Calculated properties

ScTiPd6 (P4/mmm), -2% biaxial strain in the (001) plane; PET-OMat-S (machine-learned potential); energy relative to the unstrained cell: 8.920 meV/atom; mean in-plane stress, positive in tension: -4.844 GPa
Sr2PbB3P3O15 (C2), +2% uniaxial strain along [100]; PET-OMat-S (machine-learned potential); energy relative to the unstrained cell: 1.702 meV/atom; uniaxial stress, positive in tension: 2.202 GPa